First-principles data

Lu2Cu2Se3S in P21/m by r2SCAN+D4 => unit cell volume (16 atoms) 343.5 Å³
parageorgbokiite (Cu$_5$O$_2$(SeO$_3$)$_2$Cl$_2$) by DFT (r2SCAN) => unit cell volume 485.2 Å³, number of formula units Z 2
Sn2TaS2 in P63/mmc by r2SCAN+rVV10 => unit cell volume (10 atoms) 225.2 Å³
TiRuCu4 in F-43m by WC => unit cell volume 299.2 Å³, number of atoms in the cell 24
MgTa$_3$H$_4$ in P2/m by DFT (r2SCAN) => unit cell volume 83.20 Å³, number of formula units Z 1
Nb2Ir6Al3Si in I4mm by GAM => unit cell volume 339.5 Å³, number of formula units Z 2
CoPt$_2$Fe in I$\bar{4}$m2 by EAM (force field) => unit cell volume (8 atoms) 102.6 Å³
PbCdS$_2$ in P3m1 by DFT (r2SCAN) => unit cell volume (4 atoms) 119.8 Å³
Ca$_5$(BO$_3$)$_3$F in Cm by PBE0 => unit cell volume (Z = 2) 455.4 Å³
HfN in P6$_3$/mmc by DFT (r2SCAN) => unit cell volume 94.40 Å³, number of atoms in the cell 8, volume per atom 11.80 Å³
NbW$_2$Se$_6$ in Cm by r2SCAN+rVV10 => unit cell volume 378.3 Å³, number of atoms in the cell 18
FrKI$_2$ in R$\bar{3}$m by hybrid DFT (HSE06) => unit cell volume (hexagonal axes) 645.2 Å³, number of atoms in the cell 12
Mg6HgSn in P4/mmm by DFT-PBE => unit cell volume (8 atoms) 177.1 Å³
LaAg$_2$Si$_2$ in I4/mmm by DFT (LDA) => unit cell volume (10 atoms) 186.7 Å³
Li$_2$SO in P6$_3$mc by WC => unit cell volume (8 atoms) 97.95 Å³
Nb$_2$BiS$_6$ in C2/m by DFT (r2SCAN) => unit cell volume 424.6 Å³, number of formula units Z 2